{"compound": "Ti₆C₃O₂", "space_group": "#12", "method": "DFT (r2SCAN)", "E_hull [meV/atom]": 0.0, "cohesive energy Ec [eV/atom]": 6.83, "electronic density of states at the Fermi level N(EF) [per eV per atom]": 0.31, "Sommerfeld parameter γ from the bare DOS at EF [mJ/(mol K²)]": 7.9, "ρ [g cm⁻³]": 4.98}
{"compound": "Te-Ge-Se glass (44 at.% Ge and 11 at.% Se, balance Te)", "method": "r²SCAN+rVV10", "remark": "a learned potential made the glass", "S_vib(300 K) [k_B per atom]": 5.39, "vibrational zero-point energy [meV/atom]": 21.8}